Lu₀.₇Mg₀.₃O₁.₃₅ on a 4H-SiC substrate by r2SCAN with hybrid band edges (remark: a learned potential made the glass) → hole barrier 2.531 eV
Ag4Se (I4/m) by DFT (r2SCAN) → unscreened plasma energy of free electrons 3.31 eV, least unscreened plasma energy over polarisations 2.69 eV, sunlight absorbed by an opaque piece 50 %, daylight through a 10 nm film 32 %, width of hyperbolic range 0.00 eV, mean interband ε2 from 800 to 2500 nm 24
La₄CuAl (P2₁/m, no. 11) by DFT (r2SCAN) → states at the Fermi level 0.95 per eV per atom
La₂GeRuO₈ (C2, no. 5) by DFT (r2SCAN) → field gradient Vzz (Ge) -3.99 ×10²¹ V/m², field gradient's asymmetry (Ge) 0.32, quadrupole coupling size (Ge) 18.9 MHz, highest NQR line (Ge) 3.12 MHz, field gradient Vzz (Ru) 13.7 ×10²¹ V/m², field gradient's asymmetry (Ru) 0.46
Ca₃Al₂In₄ (C2/m, no. 12) by DFT (PBEsol) → mean distance from the Ca site to its first shell of neighbours 3.353 Å
BaRh2Si2 (P21/c) by DFT (r2SCAN) → shear modulus 44 GPa, Young's modulus 117 GPa
RbScVCl₆ (P3̄1c, no. 163) by r2SCAN+U+rVV10 → field gradient Vzz (Rb) -3.56 ×10²¹ V/m², field gradient's asymmetry (Rb) 0.00, quadrupole coupling size (Rb) 11.5 MHz, highest NQR line (Rb) 5.74 MHz, field gradient Vzz (Sc) 0.032 ×10²¹ V/m², field gradient's asymmetry (Sc) 0.00
HgSnSTe (C2/m, no. 12) by r2SCAN+SOC (remark: doubtful: it includes the strain energy of another functional's geometry) → formation energy -0.2 eV/atom